Calculated properties

Crystal & Symmetry & System & Theory & Remark & Result \\
\hline
CsGaSe3 & P21/c & Br on Se's site, site 4e at 0.5 0.67 0.69 & DD-RSH-CAM & - & transition level above valence band (+1/-1) 1.72 eV; transition level below conduction band (+1/-1) 1.83 eV \\
Ca$_2$Pt$_3$O$_8$ & C2/m, #12 & at 600 K & r2SCAN & - & lattice thermal conductivity 8.2 W/(m K); isotopically pure lattice thermal conductivity 8.3 W/(m K); lattice thermal conductivity in 100 nm grains 5.5 W/(m K); lattice thermal diffusivity 2.8 mm²/s; isochoric heat capacity 2.92 MJ/(m³ K); heat capacity weighted anharmonic linewidth percent of frequency 1.6 \\
YbAl2Ge2 & P-3m1 & (10-12) surface, ending in Ge over Al & r2SCAN & - & surface energy 0.98 J/m2 \\
Sc4RhTe & Pnma & - & r2SCAN+rVV10 & - & net moment 0.00 μB/atom \\
BaYCr$_2$O$_8$ & C2, #5 & - & r2SCAN+U shifted to the HSE06 gap & - & refractive index at long wavelengths 2.04; electronic permittivity 4.17; refractive index at 589 nm 1.08; birefringence at long wavelengths 0.071; birefringence at 589 nm 0.745; onset of direct absorption at 1 per μm 1.79 eV \\
VGaSi$_2$ & P4/nmm, #129 & - & r2SCAN & - & volume 13.6 Å³/atom \\
In2SnSe4 & P-42m & - & r2SCAN+rVV10 & - & electrons per atom (filled shells, In 5s) 1.0; band centre from the valence band top (filled shells, In 5s) -6.86 eV; electrons per atom (filled shells, In 5p) 1.6; electrons per atom (filled shells, Sn 5s) 1.9; band centre from the valence band top (filled shells, Sn 5s) -6.08 eV; electrons per atom (filled shells, Sn 5p) 1.6 \\
ZnAlON & Pca2$_1$, #29 & - & r2SCAN & - & mean phonon frequency (Zn) 185 cm-1; mean phonon frequency (Al) 443 cm-1; mean phonon frequency (O) 460 cm-1; mean phonon frequency (N) 620 cm-1 \\
CuZn2(PO4)2 & P-1 & at 300 K & r2SCAN & - & lattice thermal conductivity within one 100 nm grain (a) 5.3 W/(m K); lattice thermal conductivity within one 100 nm grain (b) 4.2 W/(m K); lattice thermal conductivity within one 100 nm grain (c) 3.8 W/(m K) \\
CePt$_2$Sn & P6$_3$/mmc, #194 & - & r2SCAN & - & volume 21.2 Å³/atom \\
MnIn$_2$O$_5$ & Pnma, #62 & - & r2SCAN+U & - & elastic constant (C44) 84.9 GPa; elastic constant (C55) 87.7 GPa; elastic constant (C66) 90.7 GPa \\
SnTe$_3$O$_8$ & Ia-3, #206 & Te on the Sn site & r2SCAN with HSE06 band edges & further charges may be stable & zero phonon line (electron capture at charge +1) 2.55 eV; relaxation energy (electron capture at charge +1) 0.99 eV; mean phonon energy (electron capture at charge +1) 75 meV; lower bound on the Huang Rhys factor (electron capture at charge +1) 13.2; classical barrier to nonradiative capture (electron capture at charge +1) 0.61 eV; emission peak if radiative (electron capture at charge +1) 1.56 eV \\
lutetium orthoniobate & C2/m, #12 & - & HSE06 & - & calculated band gap 4.89 eV \\
Ba$_2$OsH$_6$ & Fm-3m, #225 & (111) slab, 18.4 Å film & N12-SX & - & calculated smallest direct gap 1.929 eV \\
Sr$_4$AsSe$_2$I & P2/m, #10 & - & r2SCAN & - & volume 33.0 Å³/atom \\
La$_5$Ru$_2$Sn & I4/mcm, #140 & (110) slab, terminated by half a plane of La$_4$Ru$_2$ over Ru & r2SCAN & - & outer atoms move out from slab middle (Ru) -0.20 Å; outer atoms move out from slab middle (La) -0.16 Å \\
AgPd$_4$Sn & R3, #146 & - & PBEsol & - & calculated band gap 0.00 eV \\
BaSn(AsO$_4$)$_2$ & P-3, #147 & - & r2SCAN & without LO-TO splitting & top optical phonon 920 cm-1 \\
digallium trisulfide & Imm2, #44 & substitutional F impurity at the S site, site 2a at 0 0 0.24 & r2SCAN with HSE06 band edges & - & transition level above valence band (+1/0) 1.58 eV; transition level below conduction band (+1/0) 1.00 eV; transition level above valence band (0/-1) 1.58 eV; transition level below conduction band (0/-1) 1.00 eV; transition level above valence band (-1/-3) 2.51 eV; transition level below conduction band (-1/-3) 0.08 eV \\
CaAuZn2Sn & I4mm & - & HSE06 & - & calculated band gap 0.00 eV \\
Bi$_2$B$_9$S$_9$ & P2/m, #10 & - & HSE06 & - & calculated band gap 0.17 eV \\
Y$_2$ScCrS$_6$ & P2$_1$/c, #14 & - & r2SCAN & - & shear modulus 44.1 GPa; Young's modulus 113 GPa; Poisson ratio 0.28; density 3.85 g/cm³; hydrostatic bulk modulus 84.5 GPa; universal anisotropy index 0.42 \\
Rh3Ga2S2 & R-3m & - & r2SCAN & - & volume 15.9 Å³/atom \\
CsPdO$_6$Br & P312, #149 & - & r2SCAN & - & volume 16.5 Å³/atom \\
Sr2MgNi4Sn3 & P-4m2 & - & r2SCAN & - & width of hyperbolic range 0.00 eV; mean interband ε2 from 800 to 2500 nm 29 \\
calcium tantalum gallium silicate & P321, #150 & electrons & HSE06 + spin-orbit coupling & - & highest power factor over relaxation time (300 K) 4.8 ×10¹⁰ W/(m K² s); highest power factor over relaxation time (600 K) 13 ×10¹⁰ W/(m K² s); highest power factor over relaxation time (900 K) 18 ×10¹⁰ W/(m K² s) \\
Cs$_2$TeICl$_5$ & I4mm, #107 & - & PET-MAD-S 1.6 (machine-learned potential) & - & volume 35.4 Å³/atom \\
CdCN2 & R-3m & +1.5% biaxial strain in the (11-20) plane & PET-OMat-S (machine-learned potential) & - & energy relative to the unstrained cell 3.278 meV/atom; mean in-plane stress, positive in tension 2.522 GPa \\
Rb2ReBr5F & I4mm & - & r2SCAN+rVV10 & - & calculated band gap 1.68 eV \\
film of Ni$_3$P(110) [I-4] on ZrIr$_3$(100) [Pm-3m] & - & - & r2SCAN+rVV10 & - & work of separation 3.95 J/m²; shortest distance across 2.32 Å; contact potential 0.14 eV \\
BaNb$_4$O$_6$ & P4/mmm, #123 & at 300 K & r2SCAN & - & median free path (heat carriers) 23 nm; median speed (heat carriers) 3.0 km/s; median lifetime (heat carriers) 8.7 ps \\
CdAlInSeTe$_3$ & P1, #1 & - & evGW0@r2SCAN & - & calculated band gap 2.36 eV \\